{"compound": "Ba3AlSb3", "space_group": "Cmce", "system": "hole carriers", "method": "r²SCAN + SOC", "remark": "The undoped crystal's own electrons and holes change the coefficient by 10 μV/K or more up to 10¹⁸ per cm³ at 600 K and up to 10¹⁹ at 900 K, and the second set's often at heavier doping and lower temperature too. Those values hang on the gap, and on giving electrons and holes the same relaxation time. r2SCAN usually makes a gap too narrow. HSE06 gives these bands a gap of 0.80 eV", "Seebeck coefficient at 900 K (doping 1e+18 per cm³) [μV/K]": 24, "Seebeck coefficient at 900 K (doping 1e+19 per cm³) [μV/K]": 387, "Seebeck coefficient at 900 K (doping 1e+20 per cm³) [μV/K]": 286, "Seebeck coefficient at 900 K (doping 1e+21 per cm³) [μV/K]": 106}
{"compound": "Rb2LiAsO4", "space_group": "Cmc2_1", "system": "conduction electrons", "method": "HSE06 + SOC", "Seebeck coefficient at 900 K (doping 1e+18 per cm³) [μV/K]": -534, "Seebeck coefficient at 900 K (doping 1e+19 per cm³) [μV/K]": -338, "Seebeck coefficient at 900 K (doping 1e+20 per cm³) [μV/K]": -156}
{"compound": "Sr2LaSbO6", "space_group": "P2_1/c", "system": "conduction electrons", "method": "HSE06 + SOC", "Seebeck coefficient at 900 K (doping 1e+18 per cm³) [μV/K]": -658, "Seebeck coefficient at 900 K (doping 1e+19 per cm³) [μV/K]": -460, "Seebeck coefficient at 900 K (doping 1e+20 per cm³) [μV/K]": -271, "Seebeck coefficient at 900 K (doping 1e+21 per cm³) [μV/K]": -120}
{"compound": "MgGa2Se4 (magnesium gallium selenide)", "space_group": "I-4", "system": "conduction electrons", "method": "r²SCAN + SOC", "Seebeck coefficient at 900 K (doping 1e+18 per cm³) [μV/K]": -456, "Seebeck coefficient at 900 K (doping 1e+19 per cm³) [μV/K]": -264, "Seebeck coefficient at 900 K (doping 1e+20 per cm³) [μV/K]": -124}
{"compound": "LiNbO3-type MgTiO3", "space_group": "R3c", "system": "electrons", "method": "r²SCAN + SOC", "Seebeck coefficient at 900 K (doping 1e+18 per cm³) [μV/K]": -881, "Seebeck coefficient at 900 K (doping 1e+19 per cm³) [μV/K]": -682, "Seebeck coefficient at 900 K (doping 1e+20 per cm³) [μV/K]": -484, "Seebeck coefficient at 900 K (doping 1e+21 per cm³) [μV/K]": -286}
{"compound": "Zr3Pd4Bi2Sb2", "space_group": "I-42m", "system": "hole carriers", "method": "HSE06 + SOC", "Seebeck coefficient at 900 K (doping 1e+18 per cm³) [μV/K]": 13, "Seebeck coefficient at 900 K (doping 1e+19 per cm³) [μV/K]": 373, "Seebeck coefficient at 900 K (doping 1e+20 per cm³) [μV/K]": 270, "Seebeck coefficient at 900 K (doping 1e+21 per cm³) [μV/K]": 109}
{"compound": "sodalite-type Cd4Al6O12S", "system": "conduction electrons", "method": "HSE06 + SOC", "Seebeck coefficient at 900 K (doping 1e+18 per cm³) [μV/K]": -521, "Seebeck coefficient at 900 K (doping 1e+19 per cm³) [μV/K]": -324, "Seebeck coefficient at 900 K (doping 1e+20 per cm³) [μV/K]": -145}
{"compound": "Hf2Se3S", "space_group": "P-3m1", "system": "hole carriers", "method": "HSE06 + SOC", "Seebeck coefficient at 900 K (doping 1e+18 per cm³) [μV/K]": 601, "Seebeck coefficient at 900 K (doping 1e+19 per cm³) [μV/K]": 440, "Seebeck coefficient at 900 K (doping 1e+20 per cm³) [μV/K]": 250, "Seebeck coefficient at 900 K (doping 1e+21 per cm³) [μV/K]": 93}
{"compound": "AgIn5Se8", "space_group": "P-42m", "system": "conduction electrons", "method": "r²SCAN + SOC", "remark": "The undoped crystal's own electrons and holes change the coefficient by 10 μV/K or more up to 10¹⁸ per cm³ at 900 K, and the second set's often at heavier doping and lower temperature too. Those values hang on the gap, and on giving electrons and holes the same relaxation time. r2SCAN usually makes a gap too narrow. HSE06 gives these bands a gap of 1.18 eV", "Seebeck coefficient at 900 K (doping 1e+18 per cm³) [μV/K]": -290, "Seebeck coefficient at 900 K (doping 1e+19 per cm³) [μV/K]": -203, "Seebeck coefficient at 900 K (doping 1e+20 per cm³) [μV/K]": -78}
{"compound": "CuScHfSe4", "space_group": "Imma", "system": "hole carriers", "method": "r²SCAN + SOC", "remark": "The undoped crystal's own electrons and holes change the coefficient by 10 μV/K or more up to 10¹⁹ per cm³ at 300 K, up to 10²⁰ at 600 K and up to 10²⁰ at 900 K, and the second set's often at heavier doping and lower temperature too. Those values, of which some even have their sign reversed, hang on the gap, and on giving electrons and holes the same relaxation time. r2SCAN usually makes a gap too narrow. HSE06 gives these bands a gap of 0.47 eV", "Seebeck coefficient at 900 K (doping 1e+18 per cm³) [μV/K]": 2, "Seebeck coefficient at 900 K (doping 1e+19 per cm³) [μV/K]": 22, "Seebeck coefficient at 900 K (doping 1e+20 per cm³) [μV/K]": 147, "Seebeck coefficient at 900 K (doping 1e+21 per cm³) [μV/K]": 107}
{"compound": "cubic double perovskite Ba2CaMoO6", "system": "conduction electrons", "method": "r²SCAN + SOC", "Seebeck coefficient at 900 K (doping 1e+18 per cm³) [μV/K]": -743, "Seebeck coefficient at 900 K (doping 1e+19 per cm³) [μV/K]": -545, "Seebeck coefficient at 900 K (doping 1e+20 per cm³) [μV/K]": -348, "Seebeck coefficient at 900 K (doping 1e+21 per cm³) [μV/K]": -162}
{"compound": "Li2PtH6 (lithium hexahydridoplatinate(IV))", "space_group": "Fm-3m", "system": "conduction electrons", "method": "HSE06 + SOC", "Seebeck coefficient at 900 K (doping 1e+18 per cm³) [μV/K]": -615, "Seebeck coefficient at 900 K (doping 1e+19 per cm³) [μV/K]": -417, "Seebeck coefficient at 900 K (doping 1e+20 per cm³) [μV/K]": -225, "Seebeck coefficient at 900 K (doping 1e+21 per cm³) [μV/K]": -75}